Computed values

YMgPd4 in F-43m by r2SCAN → ε_1 at 633 nm -4.8, imaginary part of the dielectric constant at a wavelength of 633 nm 20
Zr3Ni4Si4 in Immm by r2SCAN → ε_1 at 633 nm 4.1, imaginary part of the dielectric constant at a wavelength of 633 nm 20
Nb6NiRu in Pm-3 by r2SCAN → ε_1 at 633 nm -9.5, imaginary part of the dielectric constant at a wavelength of 633 nm 39
Ca2LaCu2Al7 in R-3m by r2SCAN → ε_1 at 633 nm -5.7, imaginary part of the dielectric constant at a wavelength of 633 nm 24
Pd3AgB in Amm2 by r2SCAN → ε_1 at 633 nm -5.4, imaginary part of the dielectric constant at a wavelength of 633 nm 14
Rh3Pt3B2 in Cmcm by r2SCAN → ε_1 at 633 nm -13, imaginary part of the dielectric constant at a wavelength of 633 nm 23
Pt7InBi2P2 in I4/mmm by r2SCAN → ε_1 at 633 nm -2.3, imaginary part of the dielectric constant at a wavelength of 633 nm 32
Fe3Co3Ni2 in Immm by r2SCAN → ε_1 at 633 nm -2.4, imaginary part of the dielectric constant at a wavelength of 633 nm 20
La4AgSnO in Cmcm by r2SCAN → ε_1 at 633 nm -1.8, imaginary part of the dielectric constant at a wavelength of 633 nm 12
Y4CuAu3 in Pmm2 by r2SCAN → ε_1 at 633 nm -9.1, imaginary part of the dielectric constant at a wavelength of 633 nm 13
ScAgGa2 in Cmcm by r2SCAN → ε_1 at 633 nm 2.0, imaginary part of the dielectric constant at a wavelength of 633 nm 23
ErAu3 in Pmmn by r2SCAN → ε_1 at 633 nm -9.6, imaginary part of the dielectric constant at a wavelength of 633 nm 17
Co2ZnSn in Fm-3m by r2SCAN → ε_1 at 633 nm 2.5, imaginary part of the dielectric constant at a wavelength of 633 nm 16
Sc2MoRu3 in Cmmm by r2SCAN → ε_1 at 633 nm 6.6, imaginary part of the dielectric constant at a wavelength of 633 nm 37
Nb3W4Cr in P4/mmm by r2SCAN → ε_1 at 633 nm -4.2, imaginary part of the dielectric constant at a wavelength of 633 nm 28
Ba2Pd6GaAl in R-3m by r2SCAN → ε_1 at 633 nm -1.7, imaginary part of the dielectric constant at a wavelength of 633 nm 14